Ga1 Hf1 Pt6 [P4/mmm] by r2SCAN meta-GGA → ρ_ab (phonon-limited, 300 K) 30.38 μΩ-cm, c-axis ρ_e-ph at 300 K 29.14 μΩ-cm, electron-phonon coupling constant λ 0.313, electron MFP at 300 K 6.553 nm